Formula, Space group, Functional, Result
BaPtGe2, Cmcm, GGA-PBEsol, logarithmically averaged phonon energy ħω_log 10.7 meV; clean-limit London penetration depth 61 nm; intrinsic coherence length ξ0 216 nm; superconducting gap variation over the Fermi surface 46 %; electron–phonon coupling constant times mean square phonon energy 106 meV²
TiIrSi, Pnma, r²SCAN, "logarithmically averaged phonon energy ħω_log 17.7 meV; λL (clean limit, r2SCAN) 107 nm; coherence length ξ of the defect-free superconductor calculated with the r2SCAN functional 17 nm; Fermi-surface variation of the superconducting energy gap Δ calculated with r2SCAN 25 %; r2SCAN product λ⟨ω²⟩ of EPC constant and mean square phonon frequency 434 meV²"